## ZrTi2Rh (Immm)
r2SCAN results
conventional cell volume (Z = 2): 138.6 Å³